Within full matrix elements in PBEsol, on HSE06's bands, MgZnS2 (P-4m2) is found to have an electron mobility calculated with full electron–phonon matrix elements of 300 cm²/(V s). defect chalcopyrite mercury gallium sulfide was studied in full matrix elements in PBEsol, on HSE06's bands, where its electron mobility calculated with full electron–phonon matrix elements equals 250 cm²/(V s).